formula	symmetry	case	method	depth of empty surface states below the conduction band minimum [eV]	scalar surface stress ½ Tr f (positive if tensile) [N/m]
Ba2Cd(BO3)2	C2/m	(11-2) surface, ending in O over O and Ba	r²SCAN	0.20	0.7
GeSe2O6(001) slab	P21/c, no. 14	top layer O, then Se	r²SCAN	0.29	1.4
KSb4F13(100) slab	I-4, no. 82	top layer F, then Sb, F, F, F, F and F	r²SCAN	0.34	0.1
Ba4IrO6	R-3c	(10-11) surface, ending in half a plane of O over half a plane of Ir, half a plane of O and Ba	r²SCAN	0.11	-0.1
CaN	C2/m	(001) surface, ending in Ca over N	r²SCAN	0.21	0.6